| Crystal | Symmetry | Functional | Result |
|---|---|---|---|
| Sr2Ca2SnS5 | C2/m | DFT (r2SCAN) | unit cell volume 507.0 Å³; number of formula units Z 2 |
| Cu1 O8 Re2 | #12 | r²SCAN+rVV10 | unit cell volume (Z = 2) 321.0 Å³ |
| Al4 La1 Lu1 | #216 | r²SCAN+rVV10 | cell volume V (24 atoms) 496.1 Å³ |
| Mg2PtO4 | Cmmm | DFT (PBEsol) | volume of the unit cell 154.8 Å³; number of atoms in the cell 14 |
| Cd1 Ge1 O6 Si1 Zn1 | #7 | DFT (r2SCAN) | unit cell volume 186.4 Å³; number of atoms in the cell 20 |
| ordered ZnS0.5Te0.5 | #156 | PW91 | unit-cell volume 98.56 Å³; number of atoms in the cell 4 |
| S1 Se3 Zn4 | #6 | DFT (PBEsol) | unit-cell volume 172.8 Å³; number of formula units Z 1 |
| C1 N3 Ti3 W1 | #156 | CHGNet 0.3.0 (machine-learned potential) | cell volume V (8 atoms) 80.98 Å³ |
| Al1 Ru6 Ti1 | #25 | DFT (PBEsol) | volume of the unit cell 109.1 Å³; number of formula units Z 1 |
| Ca2 Pd2 Sn1 | #71 | hybrid DFT (HSE06) | volume of the conventional unit cell (10 atoms) 231.8 Å³ |
| H3 N1 Se6 Sr2 | #189 | PET-MAD-S 1.6+D3(BJ) (machine-learned potential) | cell volume V 255.3 Å³; number of formula units Z 1; volume per atom 21.28 Å³ |
| B11 TiAu | P4/nmm | DFT (r2SCAN) | unit cell volume 67.31 Å³; number of formula units Z 2 |
| Cm2O2(SO4) | #15 | DFT (r2SCAN) | cell volume V (36 atoms) 459.7 Å³; volume per atom 12.77 Å³ |
| β-alumina (NaAl11O17) | - | DFT (PBEsol) | volume of the conventional unit cell 617.1 Å³; number of formula units Z 2 |
| Rb3AuC4 | I4/mmm | DFT (r2SCAN) | unit cell volume (16 atoms) 483.8 Å³ |
| SnGeSi2O8 | P3 | DFT (PBE) | unit cell volume 220.0 Å³; number of formula units Z 1 |
| O6 Pb2 Ti1 Zr1 | #123 | SevenNet-l3i5 (machine-learned potential) | unit cell volume (10 atoms) 137.0 Å³; volume per atom 13.70 Å³ |
| Ca1 Zn11 | #141 | DFT (r2SCAN) | conventional cell volume (48 atoms) 743.5 Å³ |
| Bi1 In4 P3 | #121 | DFT (PBEsol) | unit cell volume (16 atoms) 448.7 Å³ |
| CuHgTlTe3 | Cm | vdW-DF-cx | unit cell volume (12 atoms) 396.5 Å³; volume per atom 33.04 Å³ |
| DyNiSb | F-43m | MS2 | cell volume V 244.8 Å³; number of formula units Z 4 |
| Pt3 Si1 Y2 | #166 | DFT (r2SCAN) | conventional cell volume (hexagonal axes, 18 atoms) 323.8 Å³; volume per atom 17.99 Å³ |
| Fe1 Mg3 Sc2 | #123 | DFT (r2SCAN) | volume of the unit cell 121.6 Å³; number of atoms in the cell 6 |
| Cs1 Ga2 Li1 S4 | #82 | DFT (r2SCAN) | unit-cell volume 405.4 Å³; number of formula units Z 2 |